Computed values

compound  space group  system  functional  donor level (1+/0) above Ev [eV]  donor level (1+/0) below Ec [eV]
Ga5As3Se3  Pmm2  Si on Ga's site, site 2g at 0 0.34 0.01  r²SCAN+rVV10 with HSE06 band edges  1.41  0.06